{"formula": "film of copper (111) on yttrium orthovanadate (100) (zircon structure)", "xc": "r2SCAN+rVV10", "remark": "this method failed a lab check: a work of adhesion's change between two substrates", "ideal work of separation [J m⁻²]": 0.72, "work of adhesion (capped at twice the metal surface energy) [J m⁻²]": 0.72, "angle of contact [deg]": 128}
{"formula": "rubidium auride oxide (100)/magnesium sulfide (100) interface", "xc": "r2SCAN+rVV10", "ideal work of separation [J m⁻²]": 0.66, "shortest interfacial contact distance [angstrom]": 1.89, "interface dipole potential step ΔV [eV]": -2.40}